At the r2SCAN+rVV10 with HSE06 band edges level, Si(110) covered by InN(10-10) shows a valence offset (film less substrate) of -1.10 eV and a conduction offset (film less substrate) of -1.53 eV.
At the r2SCAN+rVV10 with HSE06 band edges level, MgSiAs2(100) covered by BaMg2As2(0001) shows a valence offset (film less substrate) of -0.07 eV and a conduction offset (film less substrate) of -0.25 eV.
According to r2SCAN+rVV10 with HSE06 band edges, Ca2SnO4(010) covered by Li2Se(110) has a valence offset (film less substrate) of 2.12 eV and a conduction offset (film less substrate) of 1.33 eV.
At the r2SCAN+rVV10 with HSE06 band edges level, FeF2(110) covered by KAs(001) shows a valence offset (film less substrate) of 2.26 eV and a conduction offset (film less substrate) of -0.101 eV.
According to r2SCAN+rVV10 with HSE06 band edges, SrTiO3(100) covered by TlInS2(0001) has a valence offset (film less substrate) of 3.21 eV and a conduction offset (film less substrate) of 0.661 eV.
According to r2SCAN+rVV10 with HSE06 band edges, Bi2Te3(0001) covered by ScAl3N4(010) [wurtzite (11-20)] has a valence offset (film less substrate) of -0.744 eV and a conduction offset (film less substrate) of 4.03 eV.
At the r2SCAN+rVV10 with HSE06 band edges level, AlP(110) covered by K2Se(110) shows a valence offset (film less substrate) of -0.79 eV and a conduction offset (film less substrate) of -0.10 eV.
According to r2SCAN+rVV10 with HSE06 band edges, CuBr(100) covered by BiOF(001) has a valence offset (film less substrate) of -2.05 eV.
At the r2SCAN+rVV10 with HSE06 band edges level, Pm-3m KMgF3(110) on R3c BiFeO3(11-20) shows a valence offset (film less substrate) of -3.64 eV and a conduction offset (film less substrate) of 2.78 eV.
According to r2SCAN+rVV10 with HSE06 band edges, Xe(111) covered by Na3As(0001) has a valence offset (film less substrate) of 5.26 eV and a conduction offset (film less substrate) of -0.991 eV.
At the r2SCAN+rVV10 with dielectric-dependent hybrid r2SCAN band edges level, AlInAs2(100) [zincblende (110)] covered by CuAlTe2(110), coincidence cell 3 (remark: this method missed its lab check) shows a valence offset (film less substrate) of 0.18 eV and a conduction offset (film less substrate) of 0.83 eV.
At the r2SCAN+rVV10 with HSE06 band edges level, CuAlS2(110) covered by RbLaO2(10-14) shows a valence offset (film less substrate) of -0.99 eV and a conduction offset (film less substrate) of 0.62 eV.
At the r2SCAN+rVV10 with HSE06 band edges level, InGaP2(112) [zincblende (110)] covered by RuSb2(110) shows a valence offset (film less substrate) of 0.137 eV and a conduction offset (film less substrate) of -1.12 eV.
At the r2SCAN+rVV10 with HSE06 band edges level, P-1 HfZrO4(101) [baddeleyite (-101)] on P21/c HfO2(10-1) shows a valence offset (film less substrate) of 0.04 eV and a conduction offset (film less substrate) of -0.26 eV.
According to r2SCAN+rVV10 with HSE06 band edges, SrBi2O4(100) covered by PrAlO3(11-20) (remark: 4f levels left out) has a valence offset (film less substrate) of -1.55 eV and a conduction offset (film less substrate) of 0.36 eV.
At the r2SCAN+rVV10 with HSE06 band edges level, Si(111) covered by Ca3GeO(110), coincidence cell 3 shows a valence offset (film less substrate) of 0.594 eV and a conduction offset (film less substrate) of 0.0878 eV.
At the r2SCAN+rVV10 with HSE06 band edges level, WSe2(0001) covered by Ag2SO4(001) shows a valence offset (film less substrate) of -1.38 eV and a conduction offset (film less substrate) of 0.37 eV.
According to r2SCAN+rVV10 with HSE06 band edges, Si(111) covered by Na4OI2(001) has a valence offset (film less substrate) of -1.49 eV and a conduction offset (film less substrate) of 1.12 eV.
At the r2SCAN+rVV10 with HSE06 band edges level, I-42d AgInSe2(110) on I-42d CuGaTe2(110) (remark: not checked against measurements) shows a valence offset (film less substrate) of -0.69 eV and a conduction offset (film less substrate) of -1.01 eV.
According to HSE, InGaP2(100) [zincblende (110)] covered by CuGaSe2(110) (remark: not checked against measurements) has a valence offset (film less substrate) of 0.13 eV and a conduction offset (film less substrate) of -0.29 eV.
At the r2SCAN+rVV10 with HSE06 band edges level, MgSiAs2(100) covered by SiC(111)B (F-43m) shows a valence offset (film less substrate) of -0.69 eV and a conduction offset (film less substrate) of -0.22 eV.
According to r2SCAN+rVV10 with HSE06 band edges, CaO(100) covered by Ca4P2O(001) has a valence offset (film less substrate) of 2.59 eV and a conduction offset (film less substrate) of -0.685 eV.
According to r2SCAN+rVV10 with HSE06 band edges, CdTe(111)A covered by GaF3(0001), coincidence cell 2 has a valence offset (film less substrate) of -5.86 eV and a conduction offset (film less substrate) of 0.607 eV.
At the r2SCAN+rVV10 with HSE06 band edges level, SnSe(100) (Pnma) covered by RbTbSe2(10-14) (remark: 4f levels left out) shows a valence offset (film less substrate) of -0.62 eV and a conduction offset (film less substrate) of 0.94 eV.